DFT results

orthorhombic BaO₅Si₂ (space group No. 64)
functional: r2SCAN meta-GGA
volume of the unit cell (Z = 8): 715.5 Å³